First-principles data

We ran DFT (r2SCAN) on Cd1 H6 Mg1 Rb2 (space group Fm-3m) and found that its cell volume (40 atoms) is 568.0 Å³. When Al2 Ge1 Mg1 O6 (space group R3) is calculated with rigid-ion Morse (force field), the unit cell volume (hexagonal axes, Z = 3) is 272.6 Å³.